Simulation summary

At the r²SCAN+rVV10 shifted to the HSE06 gap level, monoclinic K3TiBr7 (Cm, No. 8) shows a refractive index at 30° from [001] at a wavelength of 589 nm of 2.08, a b-axis refractive index at 589 nm of 2.16 and a principal refractive index at 589 nm (42° from a) of 3.21.
At the r²SCAN+U+rVV10 shifted to the HSE06 gap level, InMnBrCl$_{2}$ (P2$_{1}$/m) shows a principal refractive index at 589 nm (20° from a) of 2.06, a refractive index at 38° from [001] at a wavelength of 589 nm of 2.08 and a b-axis refractive index at 589 nm of 2.15.